{"formula": "W3O6(BO3)2", "sg": "P1", "xc": "DFT (r2SCAN)", "unit cell volume [Å³]": 248.7, "number of formula units Z": 1, "volume per atom [Å³]": 14.63}